{"compound": "InZrSc2", "space_group": "P4/mmm", "method": "r2SCAN meta-GGA", "magnetic moment [μB per atom]": 0.59}
{"compound": "C14H17FO4", "space_group": "P-1", "method": "HSE06 hybrid DFT", "calculated least direct gap [eV]": 4.69, "calculated band gap with spin-orbit coupling [eV]": 4.68}
{"compound": "wurtzite GaN", "space_group": "P63mc", "system": "+2.4% uniaxial strain along [11-20], other dimensions held", "method": "DFT (PBEsol)", "energy relative to the unstrained cell [meV/atom]": 6.638, "uniaxial stress, positive in tension [GPa]": 7.798}
{"compound": "LaRbSe4", "space_group": "P4/nbm", "method": "r2SCAN+rVV10", "formation energy [eV per atom]": -1.42}
{"compound": "Y2Fe2Si2C", "space_group": "C2/m", "system": "(100) surface, ending in half a plane of C over Y", "method": "r2SCAN meta-GGA", "tensile surface stress averaged over directions [N/m]": 1.3}
{"compound": "iron monoaluminide", "space_group": "P4/mmm", "method": "the RPA on formation and cohesion (on r2SCAN's orbitals)", "cohesive energy by the RPA [eV per atom]": 3.98, "formation energy by the RPA [eV per atom]": -0.258, "experiment": "FeAl (B2, Pm-3m): formation enthalpy -50 kJ/mol, or -0.26 eV/atom"}
{"compound": "La6AsTe3S2(010) slab", "space_group": "C2/m", "system": "La2TeS-terminated, with La2AsTe beneath", "method": "r2SCAN+rVV10", "outer atoms move out from slab middle (Te) [Å]": 0.24, "outer atoms move out from slab middle (S) [Å]": -0.10, "outer atoms move out from slab middle (La) [Å]": -0.20}
{"compound": "VMo2AlN4", "space_group": "P3m1", "method": "PET-OMAD-S (machine-learned potential)", "remark": "without LO-TO splitting", "highest zone-center phonon [cm⁻¹]": 809}
{"compound": "Ni2Sc", "space_group": "Fd-3m", "method": "r2SCAN meta-GGA", "interband ε2 (0.5 eV)": 99, "interband ε2 (0.75 eV)": 74, "interband ε2 (1 eV)": 36, "interband ε2 (1.25 eV)": 37, "interband ε2 (1.5 eV)": 50, "interband ε2 (2 eV)": 18}
{"compound": "CuHo5S4(101) slab", "space_group": "C2/m", "method": "r2SCAN meta-GGA", "work function [eV]": 2.84}
{"compound": "AlGaAg2S4", "space_group": "I-4", "system": "point defect Sr_Ag, 2c lattice site at (0, 0.5, 0.25) in reduced coordinates", "method": "r2SCAN with HSE06 band edges", "transition level above valence band (+1/0) [eV]": 2.66, "transition level below conduction band (+1/0) [eV]": 0.05}
{"compound": "rock-salt lead(II) selenide", "system": "point defect Se_Pb, at the chemical potential limit most favorable to the defect", "method": "r2SCAN+rVV10 with HSE06 band edges", "formation energy with Fermi level in mid gap [eV]": 1.03}
{"compound": "half-Heusler RuZrTe", "system": "temperature: 300", "method": "HSE06 hybrid DFT", "lattice thermal conductivity along c at 300 K by the Boltzmann equation in HSE06 [W/(m K)]": 21.41}
{"compound": "IrTiGe", "space_group": "P-6m2", "method": "DFT (PBEsol)", "formation energy [eV per atom]": -0.75}
{"compound": "kesterite Cu2ZnGeS4", "space_group": "I-4", "system": "Zn on Cu's site, site 2a at 0 0 0, in the growth that favours it most", "method": "r2SCAN with HSE06 band edges", "remark": "further charges may be stable", "formation energy with Fermi level at valence band top (charge +1) [eV]": -0.34}
{"compound": "Zn3Ni2Hf3", "space_group": "P-62m", "method": "r2SCAN meta-GGA", "absorption of a small sphere in water (400 to 700 nm) [μm²/μm³]": 14, "absorption of a small sphere in water (700 to 1350 nm) [μm²/μm³]": 5.1}
{"compound": "Al2Ti", "space_group": "I41/amd", "system": "point defect Cr_Al (next to 8 Al and 4 Ti), 1/16 substitution", "method": "HLE17", "density of states within about 0.4 eV of the Fermi level [states/eV per atom]": 0.551}
{"compound": "HfGa2CdO6(11-20) slab", "space_group": "P-3m1", "system": "film 6.8 angstroms in thickness", "method": "DFT (PBEsol)", "surface ionization energy [eV]": 5.74}
{"compound": "lanthanum cerate", "space_group": "Fd-3m", "method": "r2SCAN meta-GGA", "electrons per atom (filled shells, La 5d)": 1.1, "band centre from the valence band top (filled shells, La 5d) [eV]": -1.87, "electrons per atom (filled shells, La 4f)": 0.2, "band centre from the valence band top (filled shells, La 4f) [eV]": -0.88, "electrons per atom (filled shells, Ce 5d)": 1.4, "band centre from the valence band top (filled shells, Ce 5d) [eV]": -2.30}
{"compound": "HfInCuSe3", "space_group": "P21/m", "method": "r2SCAN meta-GGA", "electrons per atom (filled shells, Se 4p)": 4.6, "band centre from the valence band top (filled shells, Se 4p) [eV]": -3.31}
{"compound": "PdCu4Al2", "space_group": "I4/mmm", "method": "r2SCAN meta-GGA", "nearest neighbours (Cu–Cu) [Å]": 2.49, "nearest neighbours (Cu–Al) [Å]": 2.53, "nearest neighbours (Pd–Al) [Å]": 2.63}
{"compound": "K4SnTe2Se2", "space_group": "Pnma", "system": "119Sn Mössbauer spectrum", "method": "r2SCAN+rVV10", "isomer shift against CaSnO3 or SnO2 (Sn) [mm/s]": 1.57, "quadrupole splitting (Sn) [mm/s]": 0.61, "field gradient Vzz (Sn) [×10²¹ V/m²]": -6.93, "field gradient's asymmetry (Sn)": 0.59}
{"compound": "NbPd3(001)/Cu3NbSe4(100) junction", "method": "r2SCAN+rVV10", "shortest distance across [Å]": 2.57, "interface dipole [eV]": -0.0595}
{"compound": "VCsCl6", "space_group": "F-43m", "method": "SCAN", "formation energy [eV per atom]": -1.50}
{"compound": "MoBaF6", "space_group": "P-1", "method": "r2SCAN+U and HSE06", "highest polar longitudinal frequency [cm-1]": 638}
{"compound": "SnZnCu2Te2Se2", "space_group": "C2", "system": "hole-type charge carriers", "method": "HSE06+SOC", "highest power factor over relaxation time (with a coefficient of at least 100 microvolt per K, 300 K) [×10¹⁰ W/(m K² s)]": 4.9, "highest power factor over relaxation time (with a coefficient of at least 100 microvolt per K, 600 K) [×10¹⁰ W/(m K² s)]": 20}
{"compound": "In2GeS", "space_group": "I-42d", "system": "T = 300 K", "method": "r2SCAN+rVV10", "median free path (heat carriers) [nm]": 120, "median speed (heat carriers) [km/s]": 1.9, "median lifetime (heat carriers) [ps]": 62}
{"compound": "magnesium cyanamide", "space_group": "R-3m", "system": "point defect V_N", "method": "r2SCAN with HSE06 band edges", "remark": "further charges may be stable", "zero phonon line (hole capture at charge 0) [eV]": 3.96, "relaxation energy (hole capture at charge 0) [eV]": 1.35, "mean phonon energy (hole capture at charge 0) [meV]": 105, "lower bound on the Huang Rhys factor (hole capture at charge 0)": 12.9, "classical barrier to nonradiative capture (hole capture at charge 0) [eV]": 1.26, "emission peak if radiative (hole capture at charge 0) [eV]": 2.61}
{"compound": "Au3Pt2La2", "space_group": "C2/m", "method": "r2SCAN meta-GGA", "shear modulus [GPa]": 25.7, "Young's modulus [GPa]": 71.4, "Poisson ratio": 0.39, "density [g/cm³]": 13.5, "hydrostatic bulk modulus [GPa]": 106, "universal anisotropy index": 1.0}
{"compound": "sodium manganese pyrophosphate(001) slab", "space_group": "P-1", "system": "NaO-terminated, with P beneath", "method": "r2SCAN+U", "moment within spheres of topmost atoms (Mn) [μB]": 4.23}
{"compound": "IrCrTe4", "space_group": "C2/m", "method": "r2SCAN+rVV10", "states at the Fermi level [per eV per atom]": 0.52}
{"compound": "ScNH3Br3(010) slab", "space_group": "P-1", "system": "Br-terminated, with Br and H beneath, from the bulk band edges", "method": "r2SCAN+rVV10", "surface electron affinity [eV]": 4.11}